Computed values

rigid-ion Morse (force field) predicts that BaCaZr2O6 (space group P4/mmm) has a volume of the conventional unit cell of 143.9 Å³ and a number of formula units Z of 1.

r2SCAN meta-GGA predicts that PbO2 (space group Pnma) has a volume of the conventional unit cell (12 atoms) of 176.6 Å³.

vdW-DF3-opt1 gives W2Re2TeSSe6 (space group Pm) a volume of the conventional unit cell of 246.2 Å³, a number of atoms in the cell of 12 and a volume per atom of 20.52 Å³.

Stillinger-Weber (force field) predicts that 4H-ZnSe (space group P63mc) has a volume of the conventional unit cell of 182.2 Å³ and a number of atoms in the cell of 8.